| Crystal | Method | Remark | Allen-Feldman thermal conductivity at 300 K [W/(m K)] | Thermal diffusivity at 300 K [mm²/s] |
|---|---|---|---|---|
| amorphous Sb32Se63S5 | r²SCAN+rVV10 | a learned potential made the glass; this method failed its lab check; its conductivities tend to be low | 0.168 | 0.125 |
| amorphous Zn62In20Ga13Sn5 oxide | r²SCAN+rVV10 | a learned potential made the glass; this method failed its lab check; its conductivities tend to be low | 0.780 | 0.294 |
| a-Ge34Te34As32 | r²SCAN+rVV10 | a learned potential made the glass; this method failed its lab check; its conductivities tend to be low | 0.156 | 0.116 |
| amorphous La82Hf18 oxide | r²SCAN+rVV10 | a learned potential made the glass; this method failed its lab check; its conductivities tend to be low | 0.741 | 0.345 |